Calculated properties

[r²SCAN] tetragonal Y2ScAuN (space group P4/mmm, #123): unit cell volume (Z = 1) = 99.35 Å³
[LDA] AgSb (space group Cmcm): unit cell volume (8 atoms) = 170.5 Å³
[r²SCAN+U] rutile manganese difluoride (space group P4_2/mnm, #136): unit cell volume (Z = 2) = 79.26 Å³
[PBEsol] HfNbAs (space group P4/nmm): unit cell volume (Z = 2) = 105.5 Å³, volume per atom = 17.58 Å³